Simulation summary

Task: estimate the Boltzmann equation in r2SCAN result for LiLaTiO4 (space group P4/nmm) (temperature: 300).
Answer: directionally averaged lattice thermal conductivity κL at 300 K from the r2SCAN phonon BTE 6.53 W m⁻¹ K⁻¹, lowest directional κL at 300 K (r2SCAN) 4.80 W m⁻¹ K⁻¹, κL,max/κL,min (r2SCAN, 300 K) 1.5, r2SCAN average phonon linewidth-to-frequency ratio at 300 K 2.6 % and r2SCAN BTE coherent share of κ_lat at 300 K 11 %